Computed values

SevenNet-0 (machine-learned potential) run on ordered Ga0.5Al0.5Sb (space group #160) finished: volume of the unit cell (hexagonal axes, 12 atoms) = 362.5 Å³
GGA-PBEsol run on Y2ZrAg3 (space group #164) finished: volume of the unit cell = 130.4 Å³, number of atoms in the cell = 6
AM05 run on CsAlSi (space group #187) finished: volume of the unit cell (3 atoms) = 96.38 Å³
r²SCAN run on As4S (space group Pmma) finished: volume of the unit cell = 273.4 Å³, number of atoms in the cell = 10
r²SCAN run on Sc3P2 (space group #62) finished: volume of the unit cell = 378.0 Å³, number of atoms in the cell = 20
GGA-PBEsol run on Co3PtNi4 (space group #123) finished: volume of the unit cell (8 atoms) = 88.88 Å³
HSE06+D3 run on zinc-blende ZnSe (space group F-43m) finished: volume of the unit cell (8 atoms) = 177.7 Å³, volume per atom = 22.21 Å³
WC run on GaAl2SbP2 (space group #156) finished: volume of the unit cell = 140.6 Å³, number of atoms in the cell = 6
GGA-PBEsol run on BaAs (space group #189) finished: volume of the unit cell (12 atoms) = 417.9 Å³
r²SCAN run on Sc3S2 (space group #166) finished: volume of the unit cell (hexagonal axes) = 293.2 Å³, number of atoms in the cell = 15, volume per atom = 19.55 Å³
HISS+SOC run on Cd2Si2PSb3 (space group #5) finished: volume of the unit cell = 436.3 Å³, number of formula units Z = 2
LDA run on Ba2TiO4 (space group I4/mmm) finished: volume of the unit cell (14 atoms) = 203.7 Å³
rVV10 run on ZnAl2SnO6 (space group #164) finished: volume of the unit cell = 115.6 Å³, number of formula units Z = 1
MS2 run on full-Heusler Ru2TiGe finished: volume of the unit cell = 218.6 Å³, number of formula units Z = 4, volume per atom = 13.66 Å³
HSE run on Fe2NiGa (space group #216) finished: volume of the unit cell = 193.6 Å³, number of formula units Z = 4, volume per atom = 12.10 Å³
GFN1-xTB (tight binding) run on ordered Sn0.25Si0.75 (space group #156) finished: volume of the unit cell (4 atoms) = 96.50 Å³